| Compound | Functional | Remark | Result |
|---|---|---|---|
| amorphous TiO₂-La₂O₃-Nb₂O₅ (molar ratio 88.3:7.3:4.5) | r2SCAN+rVV10 | a learned potential made the glass | Born effective charge averaged over La atoms 4.61 e; Born effective charge averaged over Nb atoms 6.13 e; Born effective charge averaged over O atoms -2.63 e; Born effective charge averaged over Ti atoms 5.19 e |
| amorphous Ge26Te67Se7 | r2SCAN+rVV10 | a learned potential made the glass | Born effective charge averaged over Ge atoms 2.09 e; Born effective charge averaged over Se atoms -1.68 e; Born effective charge averaged over Te atoms -0.66 e |